- Fe₂AlSi (space group P4/mmm), under biaxial strain of -2.4% in the (100) plane: PBEsol+DMFT linear specific heat coefficient γ 10.296 mJ/(mol K²)
- Co₄Ni₈Pt (space group C2/m): DFT-r2SCAN E_hull 34 meV per atom, cohesive energy Ec 4.76 eV atom⁻¹, D(EF) 0.97 per eV per atom, bare linear specific-heat coefficient γb 29.6 mJ/(mol K²), ρ_calc 10.44 g/cm³, E_form (SOC) -0.010 eV atom⁻¹
- Ba6RhPd2Ag (space group R3): DFT-r2SCAN E_hull 47 meV per atom, cohesive energy Ec 3.20 eV atom⁻¹, D(EF) 0.45 per eV per atom, bare linear specific-heat coefficient γb 10.6 mJ/(mol K²), ρ_calc 5.23 g/cm³
- CdGaSbTe (space group R3m): r2SCAN+rVV10 CV at 50 K 44.8 J/(mol K), CV at 100 K 75.2 J/(mol K), CV at 200 K 92.4 J/(mol K), CV at 298 K 96.4 J/(mol K), CV at 600 K 98.8 J/(mol K), CV at 1000 K 99.6 J/(mol K)
- YAgZn₄ (space group P6/mmm): DFT-r2SCAN E_hull 46 meV per atom, cohesive energy Ec 2.42 eV atom⁻¹, D(EF) 0.42 per eV per atom, bare linear specific-heat coefficient γb 5.94 mJ/(mol K²), ρ_calc 7.23 g/cm³
- amorphous As₂Te₃: r2SCAN+rVV10 (remark: a learned potential made the glass) vibrational contribution to the entropy at room temperature 5.65 k_B per atom, zero-point vibrational energy 20.6 meV per atom
- Y₂AgGa (space group Fm3̄m): DFT-r2SCAN E_hull 22 meV per atom, cohesive energy Ec 4.01 eV atom⁻¹, D(EF) 0.57 per eV per atom, bare linear specific-heat coefficient γb 5.36 mJ/(mol K²), ρ_calc 6.29 g/cm³
- Y2Cu2Sb (space group P4/mbm): DFT-r2SCAN E_hull 125 meV per atom, cohesive energy Ec 4.30 eV atom⁻¹, D(EF) 0.54 per eV per atom, bare linear specific-heat coefficient γb 6.35 mJ/(mol K²), ρ_calc 6.72 g/cm³, E_form (SOC) -0.581 eV atom⁻¹
- Ba₂(C₃O₃N₃)(OCN) (space group P1̄): DFT-r2SCAN vibrational entropy S_vib at T = 50 K 31 J/(mol K), vibrational entropy S_vib at T = 100 K 88 J/(mol K), vibrational entropy S_vib at T = 200 K 186 J/(mol K), vibrational entropy S_vib at T = 298 K 262 J/(mol K), vibrational entropy S_vib at T = 600 K 431 J/(mol K), vibrational entropy S_vib at T = 1000 K 584 J/(mol K)
- Sr₈InBi₅ (space group I4̄): r2SCAN+rVV10 E_hull 70 meV per atom, cohesive energy Ec 3.20 eV atom⁻¹, D(EF) 0.32 per eV per atom, bare linear specific-heat coefficient γb 10.6 mJ/(mol K²), ρ_calc 5.93 g/cm³, E_form (SOC) -0.987 eV atom⁻¹
- Cu₂ZnAl₂ (space group Pmmn): DFT-r2SCAN E_hull 25 meV per atom, cohesive energy Ec 3.46 eV atom⁻¹, D(EF) 0.23 per eV per atom, bare linear specific-heat coefficient γb 2.70 mJ/(mol K²), ρ_calc 5.69 g/cm³
- Sr3As2 (space group P-3m1): r2SCAN+rVV10 CV at 50 K 58.0 J/(mol K), CV at 100 K 99.0 J/(mol K), CV at 200 K 117.0 J/(mol K), CV at 298 K 121.5 J/(mol K), CV at 600 K 124.0 J/(mol K), CV at 1000 K 124.5 J/(mol K)